Calculations on α-magnesium sulphate (at a pressure of 7.5 GPa) with LDA yield a θ_D^el of 700.5 K.
With r2SCAN+rVV10, we obtain for a neutral Te-site vacancy (V_Te) in orthorhombic TaNi2Te2 in #62 (4c site (0.09, 0.25, 0.89), under Te-rich conditions) a formation energy before relaxation of 2.55 eV and a total magnetic moment change ΔM of 0.0 μ_B.
With vdW-DF2, we obtain for TaNbPt2 in C2/m a mean atomic volume of 17.7 Å³ per atom.
With r2SCAN, we obtain for monoclinic K2IrO4 in #12 a total magnetic moment per atom of 0.00 μ_B/atom.
Calculations on hexagonal Y2Cu2Te in #187 with r2SCAN yield an enthalpy of formation of -0.80 eV/atom.
Calculations on bridgmanite (magnesium metasilicate) with RS-DDH yield a calculated minimum vertical band gap of 9.293 eV. When MgSiO3 (enstatite, Pbca) is measured, the band gap is 8.8 eV (300 K, normal-incidence specular reflectance).
Calculations on orthorhombic La3Pd2Pt in #65 with r2SCAN yield an ε_2^inter(0.5 eV) of 28, an ε_2^inter(0.75 eV) of 10, an ε_2^inter(1 eV) of 6.4, an ε_2^inter(1.25 eV) of 5.5, an ε_2^inter(1.5 eV) of 9.6 and an ε_2^inter(2 eV) of 17.
Calculations on monoclinic NiPd3Zn in #12 with r2SCAN yield a Ni 3d PDOS at E_F (states/eV/Ni atom) of 0.85, a Pd 4d PDOS at E_F (states/eV/Pd atom) of 0.38 and a Zn 3d PDOS at E_F (states/eV/Zn atom) of 0.008.
With r2SCAN+rVV10, we obtain for triclinic YAsS4 in #2 (T = 300 K) a frequency below which phonons contribute 50% of κ_L in 100 nm grains of 42 cm⁻¹ and a frequency below which phonons contribute 90% of κ_L in 100 nm grains of 132 cm⁻¹.
Calculations on triclinic C10H14Cl2CoN2O2 in #2 with r2SCAN+rVV10 yield a Néel temperature T_N of 3.9 K, a magnetic transition temperature from mean-field theory (MFT) of 7.4 K, a Curie-Weiss temperature θ_CW of -7.8 K, a magnon bandwidth W of 1.3 meV, a maximum magnon propagation speed of 1.0 km s⁻¹ and a min. magnon speed of 0.17 km s⁻¹.
Calculations on monoclinic Na9LuSi4S12 in #5 with r2SCAN yield an electron m* (∥ c) of 1.8 m0, a conduction-band effective mass along b of 2.2 m0 and an electron effective mass perpendicular to the bc plane of 6.3 m0.
Calculations on Au replacing Ag (Au_Ag) in triclinic Mg13Ag2 in #2 (1 out of 6) with mBEEF (remark: doubtful: it includes the strain energy of another functional's geometry) yield a substitutional energy of -1.11 eV.
Calculations on tetragonal Hf4SiP in #97 with SevenNet-0 (machine-learned potential) yield an elastic constant C44 of 77.08 GPa, a Voigt-Reuss-Hill Poisson ratio ν_VRH of 0.321, a polycrystalline P-wave velocity of 4.692 km s⁻¹, a v_t (polycrystal) of 2.408 km s⁻¹ and a θ_D^el of 304.9 K.
With r2SCAN+rVV10, we obtain for Y2BiSb in R-3m an antimony electric field gradient (EFG) asymmetry parameter of 0.00, a modulus of the antimony nuclear quadrupole coupling e²Qq/h of 5.10 MHz and a highest nuclear quadrupole resonance frequency of antimony of 1.53 MHz.
With HSE06, we obtain for YInS3 in Ama2 an ion-clamped dielectric constant of 4.86, a n of 2.20, an optical anisotropy Δn of 0.277, a normal-incidence reflectivity from ε_∞ of 0.141 and an α_el of 18.2 Å³ per formula unit.
With r2SCAN, we obtain for the (010) surface of orthorhombic Ba3Ti2O7 in #42 a specific surface energy of 0.42 J/m2.
Calculations on orthorhombic SrBrCl in #65 with PBEsol yield a calculated minimum vertical band gap of 4.761 eV.
Calculations on NdFe3(BO3)4 in R32 with r2SCAN+U and HSE06 (remark: signs depend on the cell's orientation) yield an e11 of 1.03 C/m² and an e14 of -0.35 C/m².
With r2SCAN, we obtain for monoclinic Sc8FeGa2 in #12 a magnetisation μ_0M of 0.15 T and a degree of spin polarisation at the Fermi energy of 45 %.
With r2SCAN, we obtain for triclinic Ge7Si25 in #1 an E_above_hull of 6 meV/atom, a cohesive energy E_c of 4.49 eV/atom and a crystal density of 3.04 g/cm3.
Calculations on hexagonal LaCoNiH6 in #187 with r2SCAN yield a magnetic moment on the cobalt atom of 1.01 μ_B and a magnetic moment on the nickel atom of 0.10 μ_B.
With r2SCAN, we obtain for tetragonal Sr2Pd4CuSn3 in #115 an ε_2^inter(0.5 eV) of 70, an ε_2^inter(0.75 eV) of 47, an ε_2^inter(1 eV) of 27, an ε_2^inter(1.25 eV) of 18, an ε_2^inter(1.5 eV) of 14 and an ε_2^inter(2 eV) of 7.8.
With r2SCAN, we obtain for cubic Ba2HfTiO6 in #225 a bulk modulus B_0 of 176 GPa.
With r2SCAN, we obtain for tetragonal YAgS2 in #113 a C11 of 111 GPa, a C12 of 58.4 GPa, a C13 of 50.2 GPa, a C33 of 100 GPa, a C44 of 32.3 GPa and a C66 of 47.5 GPa.
Calculations on monoclinic K4YNp3O12 in #12 with r2SCAN+U yield a depth of the other spin channel's band edge below the valence band maximum of 1.07 eV and a spin splitting between the conduction band edges of 0.05 eV.
With r2SCAN+SOC, we obtain for V4Pd5Pt4 in I4/m a V orbital magnetic moment (spin quantization axis along c) of 0.043 μ_B and a m_orb(Pt) for M ∥ a of -0.015 μ_B.
Calculations on tetragonal Rh5Zn2Sn in #139 with r2SCAN yield a calculated bandgap energy of 0.00 eV.
Calculations on NaMg2NpO6 in R3 with r2SCAN yield an enthalpy of formation of -2.66 eV/atom.
Calculations on AuPd in P-6m2 with r2SCAN yield a θ_D^el of 218.4 K.
Calculations on triclinic KAg2SbS3 in #2 with r2SCAN yield an E_above_hull of 6 meV/atom, a cohesive energy E_c of 3.12 eV/atom, a crystal density of 4.47 g/cm3 and a DFT+SOC formation energy of -0.548 eV/atom.
Calculations on tetragonal LaRh2Zn2 in #139 with r2SCAN yield a La 5d PDOS at E_F (states/eV/La atom) of 0.35, a La 4f PDOS at E_F (states/eV/La atom) of 0.068, a Rh 4d PDOS at E_F (states/eV/Rh atom) of 0.25 and a Zn 3d PDOS at E_F (states/eV/Zn atom) of 0.007.
With HSE06 with r2SCAN's spin-orbit shift, we obtain for 1L-MoxW1−xTe2 (x = 0.25)/1L-gallium selenide a calculated bandgap of the bottom layer of 2.983 eV and a calculated bandgap of the top layer of 1.223 eV.